CaCu2Si (P63/mmc), (10-13) surface by r²SCAN => surface energy σ 1.15 J m-2
1T''-VTe₂ (4 0 1̄), terminated by Te over Te, V, Te and V by r2SCAN+rVV10 => surface energy σ 0.41 J m-2
lead gallium telluride (PbGa₂Te₄) (Cccm), (0 2 1) slab by r2SCAN+rVV10 => surface energy σ 0.34 J m-2
lanthanum platinum carbide (La₂PtC) (Cmcm), (0 4 1) slab by r²SCAN => surface energy σ 0.84 J m-2
MgYAu2 (P63/mmc), (10-10) surface, 8.0 Å film by r²SCAN => surface energy σ 1.43 J m-2
sodium cadmium tin sulfide (Na₂CdSnS₄) (I4̄), (1 0 0) slab, film thickness 12.9 Å by PET-OMat-S (machine-learned potential) => surface energy σ 0.31 J m-2
Na4InGa3Bi2Sb14 (Pm), (10-2) surface by r2SCAN+rVV10 (remark: may be polar) => surface energy σ 0.56 J m-2
LaPt₂Zn₄ intermetallic (P4₂/mnm), (1 0 0) slab, film thickness 11.3 Å by TM (remark: doubtful: it includes the strain energy of another functional's geometry) => surface energy σ 1.86 J m-2
YCu3Ga2 (P63/mmc), (10-10) surface, 7.1 Å film by r²SCAN => surface energy σ 1.61 J m-2
RhPt4Al5 (P4/m), (110) surface, 19.1 Å film by PBEsol => surface energy σ 1.84 J m-2
famatinite-type Cu₃SbSe₄ (1 1 0) by r²SCAN => surface energy σ 0.31 J m-2
yttrium boride (YB₆) (Pm3̄m), (1 1 0) slab, film thickness 14.4 Å by HSE06 (remark: doubtful: it includes the strain energy of another functional's geometry) => surface energy σ 2.95 J m-2
Pt₅AgZn₆ intermetallic (Cmmm), (0 1 0) slab, film thickness 18.0 Å by vdW-DF2 (remark: doubtful: it includes the strain energy of another functional's geometry) => surface energy σ 0.72 J m-2
molybdenum silicide (MoSi) (P2₁3), (2 2 1) slab by r²SCAN => surface energy σ 2.40 J m-2
ReOs intermetallic (Pmma), (1 0 0) slab by r²SCAN => surface energy σ 3.04 J m-2
double perovskite MgLa₂ZrO₆ (0 1 0), film thickness 11.5 Å by WC (remark: doubtful: it includes the strain energy of another functional's geometry) => surface energy σ 1.30 J m-2